Computed values

r2SCAN run on TiCoGe (P-62m) finished: average QTAIM charge of Ti = 1.41 e, average QTAIM charge of Co = -0.38 e, average QTAIM charge of Ge = -1.03 e